DFT results

## AlYBr<sub>6</sub> in R3, No. 146
HSE results
calculated electronic band gap: 4.68 eV

## Ga2Cu in P-3m1, on the lattice of Al2Cu
DFT-LDA results
calculated electronic band gap: 0.00 eV